DFT results

Pb2UO5 in #15 / r2SCAN / cell volume V 547.5 Å³ / number of formula units Z 4
Ta2S in #129 / r²SCAN+rVV10 / cell volume V 101.4 Å³ / number of atoms in the cell 6
BaMn2Ru4O11 in #15 / r²SCAN+U / cell volume V (Z = 4) 828.0 Å³ / volume per atom 11.50 Å³
LaCuW2O8 in #2 / r2SCAN / cell volume V 167.3 Å³ / number of atoms in the cell 12
Fe24AsSe3S20 in Cmm2 / r2SCAN / cell volume V 1915 Å³ / number of formula units Z 2
MnFe2Si in #123 / r2SCAN / cell volume V 47.13 Å³ / number of formula units Z 1
Ni3PtZn4 in I4/mmm / r2SCAN / cell volume V (16 atoms) 196.3 Å³
MgCd3Pt4In4 in P-43m / r²SCAN+rVV10+SOC / cell volume V 254.6 Å³ / number of formula units Z 1
Ta2AlO6 in #136 / MACE-MPA-0 (machine-learned potential) / cell volume V 197.1 Å³ / number of atoms in the cell 18 / volume per atom 10.95 Å³
K3TeF in Pm-3m / PBEsol / cell volume V 142.4 Å³ / number of atoms in the cell 5 / volume per atom 28.48 Å³
Sc5Si2Bi2 in #64 / r2SCAN / cell volume V 802.4 Å³ / number of atoms in the cell 36
Y2ScS4 in I4/mmm / r2SCAN / cell volume V 317.2 Å³ / number of formula units Z 2
ordered Ca0.5Ba0.5HfO3 in #38 / PBE / cell volume V (20 atoms) 284.7 Å³
Zr3Ag2PdAl3 in #189 / PBEsol / cell volume V (9 atoms) 161.6 Å³
Ba12MnRu3O28 in #1 / r2SCAN / cell volume V (Z = 1) 693.9 Å³ / volume per atom 15.77 Å³
La3AgIn2Se8 in #36 / r2SCAN / cell volume V 1461 Å³ / number of formula units Z 4
ZrSc2Pt3Zn3 in #38 / PET-OMAD-S (machine-learned potential) / cell volume V 303.6 Å³ / number of formula units Z 2
SnPAs2 in R3m / rVV10 / cell volume V (hexagonal axes, 12 atoms) 293.5 Å³
BaAl4O7 in #176 / HISS / cell volume V (Z = 2) 273.8 Å³
SrErF5 in C2/c / r²SCAN+rVV10 / cell volume V 366.0 Å³ / number of atoms in the cell 28
BeSbF5 in #85 / r²SCAN+rVV10 / cell volume V 205.4 Å³ / number of formula units Z 2
InAlGa2As2Sb2 in Pm / r2SCAN / cell volume V 217.7 Å³ / number of atoms in the cell 8
MgCdPt3Si in R3m / PBEsol / cell volume V (hexagonal axes) 289.7 Å³ / number of formula units Z 3 / volume per atom 16.09 Å³
Zr2Co2Ga in #12 / r2SCAN / cell volume V 156.8 Å³ / number of atoms in the cell 10